Computed values

compound & case & method & remark & electron Schottky barrier height shift, doped minus undoped [eV] \\
\hline
P in place of Si at the interface of TiN(111) on 4H-SiC(0001) & 3.05×10¹⁴ per cm² & r2SCAN & carriers limit the shift; a lone dopant may differ; an idealized interface; this method failed its lab check on Si and Ge & -1.28 \\